Simulation summary

rhombohedral Au4Sc3Y [R-3m] | DFT-r2SCAN | energy above hull: 24 meV/atom | cohesive energy: 4.60 eV/atom | states at Fermi level: 0.56 per eV per atom | unenhanced Sommerfeld coefficient: 10.48 mJ/(mol K²) | density: 10.29 g/cm³ | formation energy with spin-orbit coupling: -0.894 eV/atom
monoclinic NbTe3 [P21/m] | r2SCAN+rVV10 | energy above hull: 15 meV/atom | cohesive energy: 4.00 eV/atom | states at Fermi level: 0.22 per eV per atom | unenhanced Sommerfeld coefficient: 2.04 mJ/(mol K²) | density: 7.16 g/cm³ | formation energy with spin-orbit coupling: -0.425 eV/atom